Computed values

YCo3B2 [P6/mmm]
functional: BEEF-vdW
Co spin moment: 0.00 μ_B

Co3O4 [#227]
functional: RPBE
Co spin moment: 2.19 μ_B
lab value: ordered moment 3.26 μB (spinel, for Co, 4.2 K, Co2+ on tetrahedral A sites)